Task: estimate the vdW-DF3-opt2 result for SnGeTe3 (P-31m, no. 162).
Answer: conventional cell volume 314.6 Å³ and number of formula units Z 2

Q: What does r2SCAN meta-GGA give for Sr3Mg7Ga4 (C2/m)?
A: The conventional cell volume (Z = 2) is 703.4 Å³.

Q: What does DFT (PBEsol) give for Sr6N2BiP (Fm-3m, no. 225)?
A: The conventional cell volume (Z = 4) is 1062 Å³.

Q: What does rev-vdW-DF2 give for K4H3(OH) (Amm2)?
A: The conventional cell volume (Z = 2) is 354.2 Å³.

Q: What does r2SCAN meta-GGA give for UO3 (Cmmm)?
A: The conventional cell volume is 311.4 Å³ and the number of atoms in the cell is 16.

Q: What does DFT (PBEsol) give for RbK2NaCl4 (P2/m, no. 10)?
A: The conventional cell volume (8 atoms) is 237.3 Å³.

Q: What does r2SCAN meta-GGA give for CdGaON (Pmc2_1, no. 26)?
A: The conventional cell volume (8 atoms) is 109.4 Å³.

Q: What does r2SCAN meta-GGA give for MoFeCo4Ga2 (R-3m)?
A: The conventional cell volume (hexagonal axes, Z = 3) is 288.5 Å³.

Q: What does vdW-DF3-opt2 give for rhombohedral antimony(III) telluride?
A: The conventional cell volume (hexagonal axes) is 488.0 Å³ and the number of formula units Z is 3.

Q: What does r²SCAN+rVV10 give for RbCuScSe3 (P2_1/m, no. 11)?
A: The conventional cell volume is 310.7 Å³ and the number of formula units Z is 2.

Q: What does r2SCAN meta-GGA give for Ca3Mg (Cmcm, no. 63)?
A: The conventional cell volume is 609.4 Å³ and the number of atoms in the cell is 16.

Q: What does r2SCAN meta-GGA give for Y2Hf4Ga3N3 (Cmcm, no. 63)?
A: The conventional cell volume (Z = 4) is 787.2 Å³.

Q: What does CHGNet 0.3.0 (machine-learned potential) give for K4ZrCO6 (Imm2, no. 44)?
A: The conventional cell volume (24 atoms) is 445.5 Å³ and the volume per atom is 18.56 Å³.

Task: estimate the DFT (PBEsol) result for SrCu2PbSb2 (P-3m1, no. 164).
Answer: conventional cell volume 147.2 Å³ and number of formula units Z 1

Task: estimate the DFT (PBEsol) result for Al7GaP2As6 (Pmm2, no. 25).
Answer: conventional cell volume 356.0 Å³ and number of formula units Z 1

Q: What does DFT (PBEsol) give for SrAu2Al3 (P6/mmm, no. 191)?
A: The conventional cell volume is 117.6 Å³ and the number of atoms in the cell is 6.